First-principles data

## Sc2CoGeSi (C2/m)
r2SCAN results
conventional cell volume: 328.2 Å³
number of formula units Z: 4